| formula | symmetry | functional | result | experimental value |
|---|---|---|---|---|
| Ti2P | P-62m | DFT (r2SCAN) | shear modulus 94.3 GPa; Young's modulus 238 GPa; Poisson ratio 0.26; density 4.77 g/cm³; hydrostatic bulk modulus 166 GPa; universal anisotropy index 0.05 | Ti2P (phase not stated): density = 4.67 g/cm³ (X-ray) |
| monoclinic InTaO₄ | C2/m | DFT (r2SCAN) | shear modulus 48.9 GPa; Young's modulus 134 GPa; Poisson ratio 0.37; density 6.99 g/cm³; hydrostatic bulk modulus 176 GPa; universal anisotropy index 1.4 | InTaO4 (wolframite, P2/c): bulk modulus = 179 GPa |
| tetragonal Sc₅Ru₄Ga | P4/mmm | DFT (r2SCAN) | shear modulus 58.3 GPa; Young's modulus 152 GPa; Poisson ratio 0.31; density 6.91 g/cm³; hydrostatic bulk modulus 132 GPa; universal anisotropy index 0.19 | - |
| orthorhombic Mg₂NiPdGa₄ | Amm2 | DFT (r2SCAN) | shear modulus 36.0 GPa; Young's modulus 95.8 GPa; Poisson ratio 0.33; density 6.35 g/cm³; hydrostatic bulk modulus 93.9 GPa; universal anisotropy index 0.93 | - |
| orthorhombic Rb₂CuS₂ | Immm | r2SCAN+rVV10 | shear modulus 15 GPa; Young's modulus 40 GPa | - |
| trigonal MgRh₂ZnGa₂ | P-3m1 | DFT (r2SCAN) | shear modulus 39.9 GPa; Young's modulus 109 GPa; Poisson ratio 0.37; density 8.38 g/cm³; hydrostatic bulk modulus 135 GPa; universal anisotropy index 6.0 | - |
| cubic AuCr₂Te₄ | Fd-3m | r2SCAN+rVV10 | shear modulus 17.2 GPa; Young's modulus 47.4 GPa; Poisson ratio 0.38; density 7.34 g/cm³; hydrostatic bulk modulus 66.4 GPa; universal anisotropy index 0.02 | - |
| tetragonal W₄Ir₅Zn | P4/mmm | DFT (r2SCAN) | shear modulus 178 GPa; Young's modulus 450 GPa; Poisson ratio 0.27; density 20 g/cm³; hydrostatic bulk modulus 319 GPa; universal anisotropy index 0.52 | - |
| AcGaO3 | Pm-3m | DFT (r2SCAN) | shear modulus 112 GPa; Young's modulus 280 GPa | - |
| La2Ag3Zn4Al | P-4m2 | DFT (r2SCAN) | shear modulus 15.1 GPa; Young's modulus 42.4 GPa; Poisson ratio 0.41; density 7.11 g/cm³; hydrostatic bulk modulus 76.3 GPa; universal anisotropy index 1.9 | - |
| rhombohedral CaZrN₂ | R-3m | DFT (r2SCAN) | shear modulus 133 GPa; Young's modulus 319 GPa; Poisson ratio 0.20; density 4.98 g/cm³; hydrostatic bulk modulus 175 GPa; universal anisotropy index 0.07 | - |
| rhombohedral Ca₄Ag₃Ge | R-3m | DFT (r2SCAN) | shear modulus 24.4 GPa; Young's modulus 61.6 GPa; Poisson ratio 0.26; density 4.71 g/cm³; hydrostatic bulk modulus 43.4 GPa; universal anisotropy index 0.25 | - |
| orthorhombic Co₆Al₅Ge | Cmmm | DFT (r2SCAN) | shear modulus 122 GPa; Young's modulus 300 GPa; Poisson ratio 0.23; density 6.79 g/cm³; hydrostatic bulk modulus 186 GPa; universal anisotropy index 0.28 | - |
| CaB2C2 | I4/mcm | DFT (r2SCAN) | shear modulus 103 GPa; Young's modulus 248 GPa | - |
| Tm2Te5O13 | P-1 | r2SCAN+rVV10 | shear modulus 35.3 GPa; Young's modulus 86.3 GPa; Poisson ratio 0.22; density 6.70 g/cm³; hydrostatic bulk modulus 49.7 GPa; universal anisotropy index 0.89 | - |
| IrGe2 | Pnnm | DFT (r2SCAN) | shear modulus 77.5 GPa; Young's modulus 199 GPa; Poisson ratio 0.28; density 10.9 g/cm³; hydrostatic bulk modulus 149 GPa; universal anisotropy index 0.73 | - |
| cubic ordered Mg₀.₅Zn₀.₅Cu₂ | F-43m | DFT (r2SCAN) | shear modulus 36.7 GPa; Young's modulus 99.5 GPa; Poisson ratio 0.36; density 7.12 g/cm³; hydrostatic bulk modulus 115 GPa; universal anisotropy index 0.42 | - |
| tetragonal La₂Sc₂Ge₂O | I4/mmm | DFT (r2SCAN) | shear modulus 55.1 GPa; Young's modulus 135 GPa; Poisson ratio 0.22; density 5.73 g/cm³; hydrostatic bulk modulus 79.5 GPa; universal anisotropy index 0.37 | - |
| Co3NiRh4 | I4/mmm | DFT (r2SCAN) | shear modulus 96.1 GPa; Young's modulus 252 GPa; Poisson ratio 0.31; density 10.6 g/cm³; hydrostatic bulk modulus 221 GPa; universal anisotropy index 1.5 | - |
| hexagonal Mn₃NiP₂ | P-62m | DFT (r2SCAN) | shear modulus 73 GPa; Young's modulus 176 GPa | - |
| hexagonal Mg₃CuAl₃Si₂ | P-62m | DFT (r2SCAN) | shear modulus 52.7 GPa; Young's modulus 130 GPa; Poisson ratio 0.24; density 3.00 g/cm³; hydrostatic bulk modulus 82.9 GPa; universal anisotropy index 0.05 | - |
| tetragonal SrCuAl₂Si | I4mm | DFT (r2SCAN) | shear modulus 58.8 GPa; Young's modulus 141 GPa; Poisson ratio 0.20; density 4.07 g/cm³; hydrostatic bulk modulus 77.6 GPa; universal anisotropy index 0.20 | - |
| monoclinic Zr₆ON₅ | C2/m | DFT (r2SCAN) | shear modulus 138 GPa; Young's modulus 349 GPa | - |
| hexagonal YZrNi₂Si₂ | P6₃/mmc | DFT (r2SCAN) | shear modulus 78 GPa; Young's modulus 195 GPa | - |
| monoclinic Sr₂TmSbO₆ | P2₁/c | DFT (r2SCAN) | shear modulus 83.8 GPa; Young's modulus 212 GPa; Poisson ratio 0.27; density 6.78 g/cm³; hydrostatic bulk modulus 152 GPa; universal anisotropy index 0.09 | Sr2TmSbO6 (tetragonal): density = 6.86 g/cm³ |
| ZnMn3O7·3H2O | R-3 | r2SCAN+U+rVV10 | shear modulus 47 GPa; Young's modulus 121 GPa | - |
| Tl2CuAsO4 | P21 | DFT (r2SCAN) | shear modulus 9.7 GPa; Young's modulus 25.2 GPa; Poisson ratio 0.30; density 7.18 g/cm³; hydrostatic bulk modulus 20.4 GPa; universal anisotropy index 1.1 | - |
| hexagonal LaCo₃Cu₂ | P6/mmm | DFT (r2SCAN) | shear modulus 48.7 GPa; Young's modulus 128 GPa; Poisson ratio 0.31; density 8.21 g/cm³; hydrostatic bulk modulus 115 GPa; universal anisotropy index 0.12 | - |
| tetragonal SrLaBi | I4/mmm | DFT (r2SCAN) | shear modulus 23 GPa; Young's modulus 57 GPa | - |
| monoclinic Zr₂Rh₃Zn₂ | C2/m | DFT (r2SCAN) | shear modulus 58.1 GPa; Young's modulus 154 GPa; Poisson ratio 0.33; density 9.04 g/cm³; hydrostatic bulk modulus 145 GPa; universal anisotropy index 0.35 | - |
| Cs3Pb2(CO3)3I | C2/m | DFT (r2SCAN) | shear modulus 8.0 GPa; Young's modulus 20.9 GPa; Poisson ratio 0.30; density 4.67 g/cm³; hydrostatic bulk modulus 15.5 GPa; universal anisotropy index 1.2 | - |
| tetragonal CaInSe₂ | P4/mmm | r2SCAN+rVV10 | shear modulus 24.1 GPa; Young's modulus 63.4 GPa; Poisson ratio 0.31; density 5.11 g/cm³; hydrostatic bulk modulus 56.5 GPa; universal anisotropy index 0.60 | - |